Calculated properties

According to DFT (r2SCAN), Na₄TeO₅ (P1̄, No. 2) has an optical dielectric constant of 2.86, a min. optical phonon freq. of 44 1/cm, a maximum phonon frequency ω_max at Γ (with NAC) of 706 1/cm and a dielectric factor 1/ε∞ − 1/ε0 in the Fröhlich coupling of 0.268.
At the DFT (r2SCAN) level, calcite-type indium(III) borate shows an optical dielectric constant of 3.42, a lowest zone-centre optical mode frequency of 155 1/cm and a maximum phonon frequency ω_max at Γ (with NAC) of 1388 1/cm.
According to DFT (PBEsol), zircon-type ScVO4 (I41/amd) has an optical dielectric constant of 5.10, a lowest zone-centre optical mode frequency of 99 1/cm, a maximum phonon frequency ω_max at Γ (with NAC) of 957 1/cm and a width of the negative-permittivity region between 770 and 1250 cm⁻¹ of 140 1/cm.
According to hybrid DFT (HSE06), Na₂TiO₃ (C2/m, No. 12) has an optical dielectric constant of 3.42, a lowest zone-centre optical mode frequency of 86 1/cm, a maximum phonon frequency ω_max at Γ (with NAC) of 865 1/cm, a Δn(0) of 8.85 and an ω_min of the polar optical modes of 88 1/cm.
According to DFT (r2SCAN), MgCN2 (P63/mmc) has an optical dielectric constant of 3.21, a lowest zone-centre optical mode frequency of 37 1/cm and a maximum phonon frequency ω_max at Γ (with NAC) of 2286 1/cm.
At the DFT (r2SCAN) level, Hg₂Sn₃S₈ (C2/m, No. 12) shows an optical dielectric constant of 7.72.
According to DFT (r2SCAN), ZrNBr (R-3m) has an optical dielectric constant of 5.55.
At the DFT (r2SCAN) level, Cu₄SiS₄ (Pa3̄, No. 205) shows an optical dielectric constant of 7.35, a lowest zone-centre optical mode frequency of 39 1/cm, a maximum phonon frequency ω_max at Γ (with NAC) of 512 1/cm and a dielectric factor 1/ε∞ − 1/ε0 in the Fröhlich coupling of 0.0322.
At the DFT (r2SCAN) level, Rb₂KTlF₆ (Fm3̄m, No. 225) shows an optical dielectric constant of 2.10, a lowest zone-centre optical mode frequency of -87 1/cm and a maximum phonon frequency ω_max at Γ (with NAC) of 496 1/cm.
At the DFT (r2SCAN) level, ZnSnS₂ (Pnma, No. 62) shows an optical dielectric constant of 7.74, a lowest zone-centre optical mode frequency of 37 1/cm and a maximum phonon frequency ω_max at Γ (with NAC) of 345 1/cm.
At the DFT (r2SCAN) level, NaHSO4·H2O (Cc) shows an optical dielectric constant of 2.14, a lowest zone-centre optical mode frequency of 60 1/cm, a maximum phonon frequency ω_max at Γ (with NAC) of 3634 1/cm and a mean polar phonon frequency of 172 1/cm.
According to DFT (r2SCAN), Ba₃B₂C₄N₄ (C2/m, No. 12) has an optical dielectric constant of 5.22.